Calculated properties

According to r2SCAN, Mg11V10O21 in P-3m1 has a formation energy of -2.61 eV atom⁻¹.
At the r2SCAN level, Mg2CuZn3 in R-3m shows a formation energy of -0.20 eV atom⁻¹.